{"compound": "rhombohedral Mo3Se3I", "space_group": "R-3, no. 148", "method": "r2SCAN", "closest Mo–Se contact distance [Å]": 2.56, "closest Mo–I contact distance [Å]": 2.80}